| Compound | Space group | Functional | Result |
|---|---|---|---|
| Y2NiAs | Amm2 | r²SCAN | nearest neighbours (Ni–As) 2.61 Å; nearest neighbours (Y–Ni) 2.90 Å; nearest neighbours (Y–As) 2.93 Å |
| AgInSnSe$_{4}$ | I$\bar{4}$ | r²SCAN+rVV10 | nearest neighbours (Sn–Se) 2.55 Å; nearest neighbours (In–Se) 2.61 Å; nearest neighbours (Ag–Se) 2.65 Å |
| Zr$_{6}$CN | P$\bar{3}$1c | r²SCAN | nearest neighbours (Zr–N) 2.27 Å; nearest neighbours (Zr–C) 2.30 Å |
| NiCr5O9 | P-3 | r²SCAN+U | nearest neighbours (Cr–O) 1.85 Å; nearest neighbours (Ni–O) 1.99 Å |
| K2Pb3F8 | C2/m | r²SCAN | nearest neighbours (Pb–F) 2.40 Å; nearest neighbours (K–F) 2.64 Å |
| ScW$_{2}$Fe$_{9}$ | R$\bar{3}$m | r²SCAN | nearest neighbours (Fe–Fe) 2.38 Å; nearest neighbours (W–Fe) 2.74 Å; nearest neighbours (Sc–Fe) 2.78 Å |
| Zr$_{3}$Al$_{3}$C$_{5}$ | P6$_{3}$/mmc | r²SCAN | nearest neighbours (Al–C) 1.93 Å; nearest neighbours (Zr–C) 2.30 Å |
| InAl$_{2}$SnS$_{6}$ | C2/c | r²SCAN | nearest neighbours (Al–S) 2.24 Å; nearest neighbours (In–S) 2.57 Å; nearest neighbours (Sn–S) 2.61 Å |
| KCaVO4 | Cmcm | r²SCAN | nearest neighbours (V–O) 1.68 Å; nearest neighbours (Ca–O) 2.31 Å; nearest neighbours (K–O) 2.57 Å |
| ordered Ba$_{0.5}$Sr$_{0.5}$HfO$_{3}$ | I$\bar{4}$2m | r²SCAN | nearest neighbours (Hf–O) 2.08 Å; nearest neighbours (Sr–O) 2.66 Å; nearest neighbours (Ba–O) 2.78 Å |
| RbAgPuSe3 | Cmcm | r²SCAN+rVV10 | nearest neighbours (Ag–Se) 2.58 Å; nearest neighbours (Pu–Se) 2.86 Å; nearest neighbours (Rb–Se) 3.42 Å |
| KLiPdF5 | C2/c | r²SCAN | nearest neighbours (Li–F) 1.90 Å; nearest neighbours (Pd–F) 1.96 Å; nearest neighbours (K–F) 2.58 Å |
| MnFe$_{2}$Cl$_{6}$ | Ibam | r²SCAN+U+rVV10 | nearest neighbours (Fe–Cl) 2.33 Å; nearest neighbours (Mn–Cl) 2.37 Å |
| Mg$_{2}$Ga$_{7}$ | P$\bar{3}$1m | r²SCAN | nearest neighbours (Ga–Ga) 2.65 Å; nearest neighbours (Mg–Ga) 2.84 Å |
| Mg$_{4}$In$_{3}$Sn$_{2}$ | P$\bar{1}$ | r²SCAN | nearest neighbours (Mg–Sn) 3.07 Å; nearest neighbours (Mg–In) 3.12 Å |
| Ba$_{3}$Rh$_{2}$Ga$_{4}$ | C2/m | r²SCAN | nearest neighbours (Rh–Ga) 2.47 Å; nearest neighbours (Ba–Rh) 3.31 Å; nearest neighbours (Ba–Ga) 3.40 Å |